| crystal | space group | case | functional | calculated electronic band gap of the surface [eV] |
|---|---|---|---|---|
| CuAs2 (100) surface | P21/c | outermost layer Cu, subsurface As | r2SCAN meta-GGA | 0.63 |